Compound & Symmetry & System & Theory & Remark & Result \\
\hline
CrOF & Pmmn, orthorhombic & (001)-oriented surface, outermost layer F, subsurface Cr, from the bulk band edges & hybrid DFT (HSE06) & - & CBM depth below vacuum 4.38 eV \\
Sn2PtY6 & P-62m, hexagonal & - & DFT (r2SCAN) & - & NN Y–Pt separation 2.91 Å; NN Y–Sn separation 3.23 Å \\
Tb2S3 (terbium(III) sulfide) & Pnma, orthorhombic & Li in an interstitial position & hybrid DFT (HSE06) & 4f levels left out & (+/0) level relative to the valence band maximum 1.30 eV; (+/0) level's depth below the conduction band minimum 0.02 eV \\
Zr0.5Y0.5N & Fm-3m & random alloy & DFT (r2SCAN) & - & mixing enthalpy -0.1 meV per atom; enthalpic interaction parameter -0.001 eV per shared site; net spin magnetic moment per atom 0.00 Bohr magnetons per atom; crystallographic density Dx 6.55 g cm⁻³; unit-cell volume increase over the Vegard value -1.0 % \\
Ga3Ni4Ta & R-3m, rhombohedral & - & DFT (r2SCAN) & metallic, and in good metals electrons carry most of the heat & K/μ 3.40; longitudinal speed of sound 5.01 km s⁻¹; transverse sound velocity 2.31 km s⁻¹; mean sound velocity vm 2.60 km s⁻¹; T_Debye 333 K; κL,min 0.99 W/mK \\
Cd2PAt & I-42d, tetragonal & - & r2SCAN shifted to the HSE06 gap+SOC & - & long-wavelength refractive index 2.70; high-frequency dielectric constant ε∞ 7.29; index of refraction n for 589 nm light 2.98; optical birefringence (λ → ∞) 0.048; birefringence at a wavelength of 589 nm 0.021; direct absorption onset at α = 1 μm⁻¹ 1.24 eV \\
UMgCsBr6 & P-31c, trigonal & - & r2SCAN+U & - & E_above_hull 40 meV per atom; crystallographic density Dx 3.89 g cm⁻³ \\
VMoO5 & P4/n & (101) surface, ending in half a plane of O over O, half a plane of O and Mo, from the bulk band edges & r2SCAN+rVV10 & - & CBM depth below vacuum 5.59 eV \\
Mn3Sn2VP6O24 & R3, rhombohedral & - & r2SCAN+U & - & n(V 3d) per atom summed over filled states 2.9; occupied V 3d band center relative to the valence band maximum -4.08 eV; n(P 3p) per atom summed over filled states 1.0; occupied P 3p band center relative to the valence band maximum -6.29 eV; n(O 2p) per atom summed over filled states 5.0; occupied O 2p band center relative to the valence band maximum -4.14 eV \\
KSn2As3O12 & R-3c, rhombohedral & - & r2SCAN shifted to the HSE06 gap & - & long-wavelength refractive index 1.68; high-frequency dielectric constant ε∞ 2.81; index of refraction n for 589 nm light 1.70; optical birefringence (λ → ∞) 0.017; birefringence at a wavelength of 589 nm 0.017; Abbe coefficient 44 \\
NdCuO2 & R-3m & (01-12) surface & DFT (r2SCAN) & 4f levels left out & surface ionization potential 4.36 eV \\
C2/m NbTe2(10-1) on P-3m1 CaCd2Sb2(10-11) & - & - & r2SCAN+rVV10 & - & shortest interatomic distance across the interface 2.91 Å; interface dipole potential step ΔV 0.87 eV \\
MgCd2ZnO4 & R3m & - & hybrid DFT (HSE06) & without LO-TO splitting & top zone-centre optical mode 615 cm⁻¹ \\
Ag2Rh3Ca8 & Cmmm, orthorhombic & - & DFT (r2SCAN) & - & mean Bader atomic volume of calcium 16.7 Å3; mean Bader atomic volume of rhodium 40.2 Å3; mean Bader atomic volume of silver 49.5 Å3 \\
CV2 & P-3m1, trigonal & +1.8% shear deformation between [0001] and [1-100] & GFN1-xTB (tight binding) & - & lowest optical-branch frequency at the BZ center (negative for an imaginary mode) 148.1 cm⁻¹ \\
UAg3I2Cl6 & C2/m, monoclinic & - & hybrid DFT (HSE06) & - & max abs(m) in U atomic spheres 1.08 Bohr magnetons \\